Computed values

According to r2SCAN+rVV10, Ti$_3$Te$_4$ (space group #176) has a total spin magnetization with SOC of 0.47 μB per formula unit.

At the DFT (r2SCAN) level, HfNbRu$_2$ (space group #123) shows a total spin magnetization with SOC of 0.23 μB per formula unit.

At the r2SCAN+U level, RaFe$_2$F$_7$ (space group #2) shows a total spin magnetization with SOC of 1.00 μB per formula unit.

At the DFT (r2SCAN) level, Cr$_3$Ir$_5$ (space group #38) shows a total spin magnetization with SOC of 1.08 μB per formula unit.

According to r2SCAN+U, W$_4$O$_4$(PO$_4$)$_5$ (space group #9) has a total spin magnetization with SOC of 0.98 μB per formula unit.

At the DFT (r2SCAN) level, Ca$_3$Ac$_2$Sb$_3$O$_{14}$ (space group #12) shows a total spin magnetization with SOC of 0.94 μB per formula unit.

According to DFT (r2SCAN), Ta$_3$Fe$_8$Al (space group #156) has a total spin magnetization with SOC of 15.74 μB per formula unit.

At the r2SCAN+rVV10 level, La$_4$GeBiN (space group #63) shows a total spin magnetization with SOC of 1.38 μB per formula unit.

At the DFT (r2SCAN) level, Ti2CBi (space group R-3m) shows a total spin magnetization with SOC of 0.31 μB per formula unit.

According to DFT (r2SCAN), Ti$_{10}$GeBi$_6$ (space group #162) has a total spin magnetization with SOC of 0.30 μB per formula unit.

At the r2SCAN+rVV10 level, RhNb$_5$Te$_{12}$ (space group #12) shows a total spin magnetization with SOC of 1.06 μB per formula unit.

At the DFT (r2SCAN) level, HfV$_6$P$_4$ (space group #187) shows a total spin magnetization with SOC of 2.28 μB per formula unit.